First-principles data

## tetragonal LaPt2Ge2
r2SCAN+rVV10 results
net spin moment: 0.00 μB/atom